Compound  Space group  Method  Magnetic moment [Bohr magnetons per atom]
Ca7ZrN6  Ibam  r2SCAN  0.00